Within DFT-r2SCAN, orthorhombic Gd3 Ni1 Si2 (space group Pnma, orthorhombic) is found to have a n(Gd 5d) per atom summed over filled states of 2.1, a centroid of the occupied Gd 5d PDOS (EF = 0) of -1.98 eV, a n(Gd 4f) per atom summed over filled states of 7.0, a centroid of the occupied Gd 4f PDOS (EF = 0) of -5.07 eV, a n(Ni 3d) per atom summed over filled states of 8.8 and a centroid of the occupied Ni 3d PDOS (EF = 0) of -1.99 eV.